Computed values

With dielectric-dependent PBE0, we obtain for an a-SiTiO4/1L-WS2 stack (remark: a learned potential made the glass; this method failed its lab check) a calculated dielectric film band gap (Eg) of 6.580 eV.

Calculations on an a-Hf0.6Ti0.4O1.45N0.36/1L-MoS2 stack with dielectric-dependent PBE0 (remark: a learned potential made the glass; this method failed its lab check) yield a calculated dielectric film band gap (Eg) of 4.027 eV.

Calculations on amorphous B0.9Y0.1O0.91N0.39 on GaN with dielectric-dependent PBE0 (remark: a learned potential made the glass) yield a calculated dielectric film band gap (Eg) of 7.053 eV.

Calculations on amorphous Mg0.6Hf0.4O1.4 on SiGe with dielectric-dependent PBE0 (remark: a learned potential made the glass; this method failed its lab check) yield a calculated dielectric film band gap (Eg) of 6.216 eV.

With dielectric-dependent PBE0, we obtain for amorphous CaHfO3 on Si (remark: a learned potential made the glass; this method failed its lab check) a calculated dielectric film band gap (Eg) of 5.943 eV.

With dielectric-dependent PBE0, we obtain for an a-Si0.6Ba0.4O1.6/GaN stack (remark: a learned potential made the glass) a calculated dielectric film band gap (Eg) of 7.304 eV.

With dielectric-dependent PBE0, we obtain for an a-Nb0.7Zr0.3O2.35/GaN stack (remark: a learned potential made the glass) a calculated dielectric film band gap (Eg) of 5.317 eV.

Calculations on amorphous Al0.8Ca0.2O1.02N0.25 on monolayer MoS2 with dielectric-dependent PBE0 (remark: a learned potential made the glass; this method failed its lab check) yield a calculated dielectric film band gap (Eg) of 5.648 eV.